* GaLiC (space group F-43m, No. 216): TM volume of the conventional unit cell (Z = 4) 119.9 Å³
* WO₂ (space group P2₁/c, No. 14): r²SCAN cell volume V (Z = 4) 119.2 Å³
* NiPt₂Si₄ (space group R-3m, No. 166): GGA-PBEsol volume of the unit cell (hexagonal axes) 310.8 Å³, number of atoms in the cell 21
* SnPdTi₂ (space group I4/mmm, No. 139): r²SCAN cell volume (Z = 2) 138.0 Å³, volume per atom 17.25 Å³